r²SCAN+rVV10 predicts that monoclinic NiV2S6 [C2/m, No. 12] has a Ni–S nearest-neighbor distance of 2.17 Å and a V–S nearest-neighbor distance of 2.35 Å.
DFT (r2SCAN) gives orthorhombic Hf2Ni3Rh3 [Pmmm, No. 47] a shortest Ni–Ni distance of 2.65 Å, a Hf–Rh nearest-neighbor distance of 2.67 Å and a Ni–Rh nearest-neighbor distance of 2.67 Å.
DFT (r2SCAN) gives tetragonal Ti2Pd9Au [P4/mmm, No. 123] a Ti–Pd nearest-neighbor distance of 2.66 Å, a shortest Pd–Pd distance of 2.73 Å and a Pd–Au nearest-neighbor distance of 2.77 Å.
DFT (r2SCAN) gives monoclinic ordered Ba0.5Sr0.5CO3 [C2/c, No. 15] a C–O nearest-neighbor distance of 1.28 Å, a Sr–O nearest-neighbor distance of 2.50 Å and a Ba–O nearest-neighbor distance of 2.76 Å.